cubic Na-Rh compound Na2Rh in Fm-3m, no. 225, at 3 GPa | CHGNet 0.3.0 (machine-learned potential) | lowest optical phonon at the zone centre (negative if imaginary): 143.6 cm⁻¹